Computed values

According to r²SCAN+U, MgCo₂Mn₂O₈ (Imm2) has a magnetic moment of 0.00 μB per atom.